Simulation summary

WIrNi2 (I4/mmm) was studied in PET-OMat-S (machine-learned potential), where its conventional cell volume (8 atoms) equals 104.1 Å³. Within HSE06 hybrid DFT, Cs3CdGaO4 (P212121) is found to have a unit cell volume (36 atoms) of 821.9 Å³. Hf2WTiO8 (Cmmm) was studied in PET-OMat-S (machine-learned potential), where its conventional cell volume equals 291.8 Å³ and its number of atoms in the cell equals 24. YHgTlPb (Pmmm) was studied in r2SCAN meta-GGA, where its cell volume V (Z = 1) equals 104.4 Å³. Within r2SCAN meta-GGA, BaAlCu2 (R3m) is found to have a volume of the conventional unit cell (hexagonal axes) of 279.1 Å³ and a number of formula units Z of 3. Within GGA-PBEsol, melonite (NiTe2) is found to have a cell volume V of 65.25 Å³ and a number of formula units Z of 1. CsRbCd2SbAs (P4mm) was studied in PET-OMAD-S (machine-learned potential), where its unit-cell volume equals 191.7 Å³ and its number of atoms in the cell equals 6. Within MACE-MPA-0 (machine-learned potential), MnFe7 (Fm-3m) is found to have a unit cell volume of 345.5 Å³ and a number of atoms in the cell of 32. Within r2SCAN meta-GGA, Ni2Cu49Ge6 (C2/m) is found to have a unit cell volume (Z = 2) of 1340 Å³. Within r2SCAN meta-GGA, Ni7Au2 (P-62m) is found to have a unit-cell volume of 112.5 Å³ and a number of formula units Z of 1. CaCu4As2 (R-3m) was studied in r²SCAN+rVV10, where its volume of the unit cell (hexagonal axes, Z = 3) equals 328.0 Å³. Within HSE06 hybrid DFT, WAl4 (I4/m) is found to have a volume of the unit cell of 151.7 Å³, a number of atoms in the cell of 10 and a volume per atom of 15.17 Å³. YGeI (P-3m1) was studied in r2SCAN meta-GGA, where its cell volume equals 183.8 Å³ and its number of atoms in the cell equals 6. FeB-type YPt was studied in r2SCAN meta-GGA, where its unit cell volume equals 176.5 Å³, its number of formula units Z equals 4 and its volume per atom equals 22.06 Å³. RbBaPuBr6 (P-31c) was studied in r²SCAN+U, where its volume of the conventional unit cell (Z = 2) equals 782.8 Å³. Within r2SCAN meta-GGA, TaV2O6N (Pa-3) is found to have a unit cell volume (40 atoms) of 667.2 Å³.